DFT results

## zinc germanium arsenide (100) (I-42d)/aluminum arsenide (100) (F-43m) stack, coincidence cell 2
r2SCAN+rVV10 results
work of separation: 2.27 J/m²
shortest distance across: 2.43 Å
interface dipole: -0.43 eV